DFT results

We ran r2SCAN + SOC on V3MoFe2 (space group Cmmm) and found that its magnetic anisotropy constant is 0.045 MJ/m³, its magnetic anisotropy energy is 0.0044 meV per magnetic atom and its spin magnetisation is 0.20 T.
We ran r2SCAN + SOC on TiMn2Co5 (space group I4/mmm) and found that its magnetic anisotropy constant is -0.75 MJ/m³, its magnetic anisotropy energy is -0.064 meV per magnetic atom and its spin magnetisation is 1.68 T.
We ran r2SCAN + SOC on Y3FeAl3Ge2 (space group P-62m) and found that its magnetic anisotropy constant is -0.040 MJ/m³ and its magnetic anisotropy energy is -0.044 meV per magnetic atom.
When ScHfFeCo (space group F-43m) is calculated with r2SCAN + SOC, the magnetic anisotropy constant is 3.72 MJ/m³ and the magnetic anisotropy energy is 0.71 meV per magnetic atom.